Task: estimate the r²SCAN result for Mg3Pt12Zn [P4/mmm].
Answer: bare Drude plasma energy 5.84 eV, minimum unscreened plasma energy over polarizations 5.49 eV, lowest bulk plasmon energy 20.20 eV, plasmonic figure of merit −ε′/ε″ at 633 nm 0.31, solar absorptance at zero transmittance 30 % and visible transmittance T_vis at a film thickness of 10 nm 16 %

Task: estimate the r2SCAN+rVV10 with HSE06 band edges result for 3C-Ag(110)/tetragonal AlInAs2(100) [zincblende (110)] (remark: this method failed a lab check: a barrier's change between two metals on one substrate).
Answer: barrier height ΦBn 0.860 eV and barrier height ΦBp 0.538 eV

Task: estimate the HSE06 result for SrCaMnGaO5 [C2].
Answer: electronic contribution to the dielectric constant 3.93, index of refraction (n) 1.98, birefringence Δn 0.102, sub-bandgap reflectance 0.109 and electronic polarisability 13.6 Å³ per formula unit

Task: estimate the r²SCAN result for BaPd3P2 [C2/m].
Answer: closest Pd–P contact distance 2.32 angstrom and closest Ba–P contact distance 3.31 angstrom